| formula | symmetry | theory | result |
|---|---|---|---|
| tetragonal Fe₂Rh₉Pd | P4/mmm | r²SCAN | mean Bader charge (Fe) 0.79 e; mean Bader charge (Rh) -0.17 e; mean Bader charge (Pd) -0.07 e |
| monoclinic Cs₃Sc₂US₆ | C2/m | r²SCAN+rVV10 | mean Bader charge (Cs) 0.77 e; mean Bader charge (Sc) 1.88 e; mean Bader charge (U) 1.98 e; mean Bader charge (S) -1.34 e |
| Co6Al5Si | Cmmm | r²SCAN | mean Bader charge (Co) -1.74 e; mean Bader charge (Al) 2.06 e; mean Bader charge (Si) 0.11 e |
| monoclinic C₁₆H₁₇NO | Pc | r²SCAN+rVV10 | mean Bader charge (C) 0.09 e; mean Bader charge (H) 0.06 e; mean Bader charge (O) -1.25 e; mean Bader charge (N) -1.34 e |
| tetragonal MnFeAl₂ | P4/mmm | r²SCAN | mean Bader charge (Mn) -0.42 e; mean Bader charge (Fe) -0.90 e; mean Bader charge (Al) 0.66 e |
| monoclinic CuGaZrTe₃ | P2₁/m | r²SCAN+rVV10 | mean Bader charge (Cu) 0.13 e; mean Bader charge (Ga) 0.51 e; mean Bader charge (Zr) 1.74 e; mean Bader charge (Te) -0.79 e |
| monoclinic Nb₂V₄Ga₃C₃ | C2/c | r²SCAN | mean Bader charge (Nb) 1.34 e; mean Bader charge (V) 1.20 e; mean Bader charge (Ga) -0.68 e; mean Bader charge (C) -1.82 e |
| monoclinic Ca₃AuZn₃ | C2/m | r²SCAN | mean Bader charge (Ca) 1.34 e; mean Bader charge (Au) -1.45 e; mean Bader charge (Zn) -0.86 e |